Calculated properties

[r2SCAN] Sc5RhPt4 (P4/mmm): principal EFG component V_zz at the Rh site = -0.61 ×10²¹ V/m², EFG asymmetry parameter η at the Rh site = 0.00
[r2SCAN] AgGaMo2O8 (P-3m1): principal EFG component V_zz at the Mo site = 1.92 ×10²¹ V/m², EFG asymmetry parameter η at the Mo site = 0.00, Mo NQCC (absolute value) = 1.02 MHz, highest pure quadrupole resonance frequency of molybdenum = 0.306 MHz
[r2SCAN] SrRu2Sb2 (I4/mmm): principal EFG component V_zz at the Sr site = -4.62 ×10²¹ V/m², EFG asymmetry parameter η at the Sr site = 0.00, Sr NQCC (absolute value) = 34.1 MHz, highest pure quadrupole resonance frequency of strontium = 5.68 MHz, principal EFG component V_zz at the Ru site = -0.23 ×10²¹ V/m², EFG asymmetry parameter η at the Ru site = 0.00
[r2SCAN] MgScZrS4 (Imma): principal EFG component V_zz at the Mg site = -0.17 ×10²¹ V/m², EFG asymmetry parameter η at the Mg site = 0.13, Mg NQCC (absolute value) = 0.814 MHz, highest pure quadrupole resonance frequency of magnesium = 0.243 MHz, principal EFG component V_zz at the Sc site = -0.52 ×10²¹ V/m², EFG asymmetry parameter η at the Sc site = 0.33